DFT results

LuPO4 in P4/nbm
functional: HSE06
lowest optical phonon at the zone centre (negative if imaginary): 100.2 cm⁻¹

Sr6PS2Br3 in C2/m
functional: r2SCAN+rVV10
interband ε2 (0.5 eV): 0.86
interband ε2 (0.75 eV): 0.70
interband ε2 (1 eV): 0.94
interband ε2 (1.25 eV): 0.73
interband ε2 (1.5 eV): 0.42
interband ε2 (2 eV): 0.28

CoAl2Cl8 in C2/c
functional: r2SCAN+U+rVV10
energy above hull: 28 meV/atom
density: 2.42 g/cm³

SiCl4 in P21/c
functional: r2SCAN+rVV10
volume: 27.4 Å³/atom

Nb0.033Si0.967C in F-43m, statistically disordered mixed crystal
functional: r2SCAN
mean sizes of spin moments in atomic spheres (Nb): 0.22 μB

Cs2CrO4 in Pnma, (100) surface, Cs-terminated, with 2 O, O, Cr and O beneath, from the bulk band edges
functional: HSE06
surface electron affinity: 2.30 eV

CuSiO3 in P4/mbm
functional: r2SCAN+U+rVV10
largest atomic moment: 0.72 μB
magnetisation: 0.00 T
lead of parallel spins over the best other order: -4 meV per magnetic atom

YCo2 in P6/mmm
functional: r2SCAN + spin-orbit coupling
orbital moments (spins along c, Co): 0.049 μB
orbital moments (spins along a, Co): 0.061 μB

HfAsTe in Immm
functional: r2SCAN
volume: 22.5 Å³/atom

Ca3GaN3 in Cmce
functional: HSE06
computed band gap: 3.34 eV

NiCo6Ge in P-6m2, +1.5% isotropic strain within the (0001) plane
functional: LDA (VWN)
density of states within about 0.2 eV of the Fermi level: 1.210 states/eV per atom
spin polarisation near the Fermi level: -68.45 %
largest spin moment on one atom: 1.437 μB

AgZrO(PO4) in C2/c
functional: r2SCAN
electron density of states mass: 0.57 m_e
effective density of conduction states at 300 K: 1.1e+19 per cm³
distance to the next conduction band: 0.32 eV
hole mass: 11 m_e
hole density of states mass: 13 m_e
effective density of valence states at 300 K: 1.1e+21 per cm³

Ca12Hf5GeO24 in P-1
functional: r2SCAN+U, scaled to measurement
energy of Mn²⁺'s emission from r2SCAN+U: 1.63 eV

CaCdVO3Te in P21
functional: r2SCAN
remark: the magnetic order is undecided
magnetic moment: 0.07 μB/atom

MgGeP2O8 in C2/m, +2% uniaxial strain along [001]
functional: r2SCAN
energy relative to the unstrained cell: 1.435 meV/atom
uniaxial stress, positive in tension: 2.157 GPa

Ba4OF6 in P42/nmc
functional: r2SCAN
mean Bader basin volume (Ba): 25.7 Å³
mean Bader basin volume (O): 21.8 Å³
mean Bader basin volume (F): 17.4 Å³

LaZn2Ge in P4/mmm
functional: r2SCAN
shear modulus: 39.5 GPa
Young's modulus: 97.9 GPa
Poisson ratio: 0.24
density: 6.55 g/cm³
hydrostatic bulk modulus: 60.7 GPa
universal anisotropy index: 0.32

Ag2GeTeSe2 in Imm2
functional: r2SCAN, with independent particles
film's extinction coefficient k at 365 nm: 1.36
film's refractive index n at 365 nm: 3.01

Ba2Pa2O7 in Fd-3m, interstitial He
functional: r2SCAN
binding energy of one added He atom: -0.61 eV
volume that one added He atom takes up: 2.0 Å³
change of the cell's net moment with one He atom added: 0.00 μB

Sb in place of Ge or Si at the interface of SiO2 on Si0.5Ge0.5(001), 1.62×10¹⁴ per cm²
functional: HSE06
remark: a nearly equal site gives another shift; an idealized interface; this method failed its lab check
segregation energy (from the interior of Si0.5Ge0.5): 0.15 eV

ZnAlAsSe in R3m
functional: HSE06
formation energy: -0.74 eV/atom

NbPd5Ag2 in I4/mmm
functional: r2SCAN
remark: metallic, and in good metals electrons carry most of the heat
bulk over shear modulus: 2.72
longitudinal sound speed: 4.68 km/s
transverse sound speed: 2.32 km/s
mean sound speed: 2.61 km/s
Debye temperature: 310 K
minimum lattice thermal conductivity: 0.83 W/(m K)

TlPt2S3 in P-3m1
functional: HSE06 + spin-orbit coupling
undoped Seebeck coefficient with scattering by density of states (900 K): -180 μV/K

amorphous GeTeSe (atomic ratio Ge:Te:Se = 15:18:67)
functional: r2SCAN+rVV10
remark: a learned potential made the glass; its conductivities tend to be high
Cahill-Pohl minimum thermal conductivity at 300 K: 0.23 W/(m K)
Cahill-Pohl minimum thermal conductivity at high temperature: 0.23 W/(m K)
longitudinal speed of sound: 2.04 km/s
transverse speed of sound: 1.10 km/s